DFT results

Task: estimate the LDA result for bismuth substituting for selenium (site 3 of 4) in In8Te3Se4S (space group P3m1) (1 of 12 replaced) (remark: doubtful: it includes the strain energy of another functional's geometry).
Answer: substitution energy 1.68 eV